Simulation summary

Task: estimate the HSE06 hybrid DFT result for SrZr3O4F6 (No. 225).
Answer: high-frequency dielectric constant 3.28, optical refractive index 1.81, Δn 0.000, normal-incidence reflectivity from ε_∞ 0.083 and electronic polarizability 16.8 Å³ per formula unit

Task: estimate the r2SCAN+U+rVV10 and HSE06 result for ZnMn3O10 (No. 1).
Answer: high-frequency dielectric constant 4.22, ε_ion 5.23, optical refractive index 2.06, Δn 0.738, normal-incidence reflectivity from ε_∞ 0.119 and electronic polarizability 22.0 Å³ per formula unit

Task: estimate the HSE06 hybrid DFT result for SrTiGeO5 (No. 14).
Answer: high-frequency dielectric constant 3.91, optical refractive index 1.98, Δn 0.143, normal-incidence reflectivity from ε_∞ 0.108 and electronic polarizability 12.0 Å³ per formula unit

Q: What does HSE06 hybrid DFT give for Sr5Se7 (P-1)?
A: The high-frequency dielectric constant is 4.99, the optical refractive index is 2.23, the Δn is 0.395, the normal-incidence reflectivity from ε_∞ is 0.146 and the electronic polarizability is 51.4 Å³ per formula unit.

Task: estimate the HSE06 hybrid DFT result for NASICON-type NaSn2(PO4)3 (No. 148).
Answer: high-frequency dielectric constant 2.59, optical refractive index 1.61, Δn 0.005, normal-incidence reflectivity from ε_∞ 0.055 and electronic polarizability 19.7 Å³ per formula unit

Q: What does r2SCAN+rVV10 and HSE06 give for K6CoSe4 (No. 186)?
A: The high-frequency dielectric constant is 3.59, the ε_ion is 2.95, the optical refractive index is 1.89, the Δn is 0.022, the normal-incidence reflectivity from ε_∞ is 0.095 and the electronic polarizability is 38.2 Å³ per formula unit.

Q: What does HSE06 hybrid DFT give for Rb4B9S9 (No. 2)?
A: The high-frequency dielectric constant is 3.30, the optical refractive index is 1.82, the Δn is 0.077, the normal-incidence reflectivity from ε_∞ is 0.084 and the electronic polarizability is 51.6 Å³ per formula unit.

Task: estimate the HSE06 hybrid DFT result for post-aragonite SrCO3.
Answer: high-frequency dielectric constant 2.87, optical refractive index 1.69, Δn 0.173, normal-incidence reflectivity from ε_∞ 0.066 and electronic polarizability 5.33 Å³ per formula unit
In the lab, SrCO3 (Pnma) shows a refractive index of 1.61 (at 589 nm). In the lab, SrCO3 (strontianite, Pnma) shows a size of the birefringence of 0.15 (single crystal, at 589 nm).